Simulation summary

With r²SCAN, we obtain for Na4AgTeO6 (C2/c) a site-averaged Ag spin moment (incl. induced contributions) of 1 μ_B.
Calculations on ordered Sr0.5Ca0.5MnO3 (I-42m, No. 121) with r²SCAN yield a site-averaged Mn spin moment (incl. induced contributions) of 2.91 μ_B.
With r²SCAN, we obtain for AgF2 (Cmce, No. 64) a site-averaged Ag spin moment (incl. induced contributions) of 0.70 μ_B.
Calculations on AgMnHF6 (P1, No. 1) with r²SCAN+U yield a site-averaged Ag spin moment (incl. induced contributions) of 0.90 μ_B and a site-averaged Mn spin moment (incl. induced contributions) of 3.9 μ_B.